## Fe5Cs4Ge4Si3O24 (space group P-1)
r²SCAN+U results
remark: the magnetic order is undecided
magnetic moment: 0.00 μB/formula unit